Calculated properties

CaGeIrO₆ (space group P3̄1c)
functional: DFT-r2SCAN
energy above hull: 12 meV/atom
cohesive energy: 5.06 eV/atom
density: 6.00 g/cm³
formation energy with spin-orbit coupling: -1.726 eV/atom

NpMg₅N₅ (space group C2/m)
functional: DFT-r2SCAN
energy above hull: 44 meV/atom
cohesive energy: 4.42 eV/atom
density: 5.36 g/cm³
formation energy with spin-orbit coupling: -1.096 eV/atom

Mn₂PS₆ (space group P3̄1m)
functional: r²SCAN+rVV10
energy above hull: 34 meV/atom
cohesive energy: 3.82 eV/atom
density: 3.42 g/cm³

Mg2CoV2O8 (space group Cmce)
functional: r²SCAN+U
energy above hull: 0.0 meV/atom
density: 3.91 g/cm³

HgCu₂S (space group I4̄2d)
functional: DFT-r2SCAN
energy above hull: 74 meV/atom
cohesive energy: 2.89 eV/atom
density: 6.99 g/cm³
formation energy with spin-orbit coupling: -0.087 eV/atom

Fe₂CuI₆Br₂ (space group P1̄)
functional: r²SCAN+U+rVV10
energy above hull: 172 meV/atom
density: 4.41 g/cm³
formation energy with spin-orbit coupling: -0.240 eV/atom

ZnHfS₃O₁₂ (space group R3c)
functional: DFT-r2SCAN
energy above hull: 0.0 meV/atom
cohesive energy: 4.88 eV/atom
density: 3.56 g/cm³
formation energy with spin-orbit coupling: -1.893 eV/atom

C15H12ClFN2O5 (space group P-1)
functional: r²SCAN+rVV10
energy above hull: 399 meV/atom
cohesive energy: 4.95 eV/atom
density: 1.69 g/cm³

TcCs₂Cl₄F₂ (space group C2/m)
functional: r²SCAN+rVV10
energy above hull: 46 meV/atom
cohesive energy: 3.82 eV/atom
density: 3.87 g/cm³

ordered W₀.₇₅Mo₀.₂₅Te₀.₅Se₁.₅ (space group P6̄m2)
functional: r²SCAN+rVV10
energy above hull: 26 meV/atom
cohesive energy: 4.88 eV/atom
density: 8.73 g/cm³
formation energy with spin-orbit coupling: -0.491 eV/atom

SrUO₈Se₂ (space group P1̄)
functional: DFT-r2SCAN
energy above hull: 0.0 meV/atom
cohesive energy: 5.09 eV/atom
density: 5.13 g/cm³
formation energy with spin-orbit coupling: -2.174 eV/atom

CdEuB₅O₁₀ (space group P2₁/c)
functional: DFT-r2SCAN
energy above hull: 0.0 meV/atom
cohesive energy: 6.28 eV/atom
density: 4.88 g/cm³

VMn₃O₈ (space group Cmc2₁)
functional: r²SCAN+U
energy above hull: 75 meV/atom
density: 4.65 g/cm³

BiYb₂Cs₂As (space group P4mm)
functional: r²SCAN+rVV10
energy above hull: 69 meV/atom
cohesive energy: 2.87 eV/atom
density: 6.30 g/cm³
formation energy with spin-orbit coupling: -0.900 eV/atom

ScCmGe2O7 (space group C2)
functional: DFT-r2SCAN
energy above hull: 5 meV/atom
cohesive energy: 5.95 eV/atom
density: 6.17 g/cm³
net moment: 7 μB per formula unit
formation energy with spin-orbit coupling: -2.716 eV/atom

FeSiO₃ orthopyroxene
functional: r²SCAN+U
energy above hull: 0.0 meV/atom
density: 3.97 g/cm³
expt.: density 3.96 g/cm³ (ferrosilite, orthorhombic)